DFT results

Mg2CuAg [P4/mmm] was studied in DFT (r2SCAN), where its Cu 3d partial density of states at the Fermi level per eV per Cu atom equals 0.053 and its Ag 4d partial density of states at the Fermi level per eV per Ag atom equals 0.025.